r²SCAN0 gives monoclinic boron sulfide (P21/c) a theoretical band gap of 4.06 eV. In experiments on B2S3 (phase not stated), the band gap is 3.7 eV.